tetragonal SnAl2La5 (space group I4/mcm)
functional: r2SCAN
saturation magnetization: 0.007 T
spin polarisation at the Fermi level: -22 %

orthorhombic Pd3ScY6 (space group Cmc2_1)
functional: r2SCAN
saturation magnetization: 0.014 T
spin polarisation at the Fermi level: 7 %

tetragonal CrMo3Ta4 (space group P4/mmm)
functional: r2SCAN
saturation magnetization: 0.064 T
spin polarisation at the Fermi level: -21 %

monoclinic EuKSiS4 (space group P2_1)
functional: r2SCAN
saturation magnetization: 0.39 T

rhombohedral NbBaF6 (space group R-3m)
functional: r2SCAN
saturation magnetization: 0.061 T

rhombohedral Ti3CoTe6 (space group R-3)
functional: r2SCAN
saturation magnetization: 0.043 T
spin polarisation at the Fermi level: 62 %

monoclinic CeLiI3 (space group P2_1/m)
functional: r²SCAN+U
saturation magnetization: 0.12 T

monoclinic Re2RbO2F9 (space group P2/c)
functional: r²SCAN+rVV10
saturation magnetization: 0.058 T

trigonal VNb4Ta (space group P-3m1)
functional: r2SCAN
saturation magnetization: 0.17 T
spin polarisation at the Fermi level: 0.0 %

CaMn3V4O12 (space group Im-3)
functional: r2SCAN
saturation magnetization: 1.10 T
spin polarisation at the Fermi level: 100 %

orthorhombic Ru2GdB2 (space group Fddd)
functional: r2SCAN
saturation magnetization: 1.14 T
spin polarisation at the Fermi level: 10 %

monoclinic PuGaRb2Cl6 (space group P2_1/c)
functional: r²SCAN+U
saturation magnetization: 0.18 T